We ran r2SCAN+rVV10 with HSE06 band edges on a N_Se center in AgRbSe4 (P212121, orthorhombic) (crystallographic site 4a located at 0.14, 0.36, 0.82) and found that its number of unpaired spins in charge state +1 is 0.00, its number of unpaired spins in charge state 0 is 1 and its number of unpaired spins in charge state -1 is 0.00.

When Rh2WO6 (P42/mnm) is calculated with B3LYP, the calculated smallest direct gap is 1.70 eV, the ρ is 8.13 g/cm^3 and the E_compound − E_competing phases is 2 meV/atom.

We ran r2SCAN on a (111) slab of Ga4CaO7 (C2/c, monoclinic) (terminated by Ca over Ga, from the bulk band edges) and found that its valence band maximum below the vacuum level is 7.0 eV.

When Al4Pt2Co (R-3m, rhombohedral) (ε_biax = +1.2% in the (0001) plane) is calculated with PBEsol, the minimum optical phonon frequency ω_min at the Γ point (imaginary modes negative) is 75.48 cm⁻¹.

We ran rVV10 on vanadium(IV) telluride (VTe2) (P63mc, hexagonal) and found that its minimum optical phonon frequency ω_min at the Γ point (imaginary modes negative) is 22.75 cm⁻¹.

We ran LDA on SnBeLi2Se4 (I-4, tetragonal) (under an applied pressure of 0.5 GPa) and found that its m_h* (harmonic average over directions) is 0.466 m0.

When n-type carriers in HfCaGeO5 (C2/c, monoclinic) is calculated with HSE06 + spin-orbit coupling, the Seebeck coefficient at 900 K and a carrier concentration of 1e+18 cm⁻³ is -532 uV/K, the Seebeck coefficient at 900 K and a carrier concentration of 1e+19 cm⁻³ is -336 uV/K and the Seebeck coefficient at 900 K and a carrier concentration of 1e+20 cm⁻³ is -155 uV/K.

When AlNiCoNb (F-43m, cubic) is calculated with r2SCAN, the magnetic moment is 0.0 μB per atom.